Calculated properties

r²SCAN gives Ta3Pt4C (P4/nmm, #129) a density ρ of 18.54 g/cm³, an energy relative to competing phases of 64 meV per atom, an atomization energy per atom of 7.50 eV/atom and a DOS(EF) of 0.37 per eV per atom.

r²SCAN+rVV10 gives non-crystalline hafnium aluminum silicon oxynitride (Al/(Hf+Al+Si) = 0.22, Si/(Hf+Al+Si) = 0.17, N/(N+O) = 0.38) (remark: a learned potential made the glass) a density ρ of 7.597 g/cm³, an elastic modulus (E) of 163.316 GPa, a mean coordination of the cations of 5.287, an average bond distance of 2.021 Å and a per-atom formation energy of -2.694 eV/atom.